DFT results

When Ba3SrCu4O8 [Cm] (+3% biaxial strain in (010), no Poisson relaxation) is calculated with DFT-r2SCAN, the mean in-plane stress (negative in compression) is 5.527 GPa.